Computed values

r2SCAN meta-GGA gives cubic perovskite barium zirconium oxide a cell volume (5 atoms) of 74.35 Å³ and a volume per atom of 14.87 Å³. DFT (PBE) gives Ti2WNbSi4 (Pmm2, no. 25) a cell volume of 121.5 Å³ and a number of atoms in the cell of 8. HSEsol predicts that Ag2ZrS3 (P31m) has a cell volume of 251.2 Å³ and a number of atoms in the cell of 12. r2SCAN meta-GGA predicts that LiRhAs (Pnma, no. 62) has a cell volume (Z = 4) of 185.0 Å³. DFT (PBEsol) predicts that NaB2NbO6 (R-3, no. 148) has a cell volume (hexagonal axes, 30 atoms) of 330.8 Å³. PBE+D3(BJ) gives gamma-Ge3N4 (Fd-3m) a cell volume (56 atoms) of 573.0 Å³. r2SCAN meta-GGA gives Zr4V3CrGe4 (C2/m) a cell volume of 400.4 Å³, a number of atoms in the cell of 24 and a volume per atom of 16.68 Å³. HSE06+D3 gives Hf2TiS5Se (Cm) a cell volume of 397.7 Å³ and a number of formula units Z of 2.